First-principles data

[r2SCAN, from the optical spectrum] ScPtGe (Pnma): conduction-electron plasma energy = 4.00 eV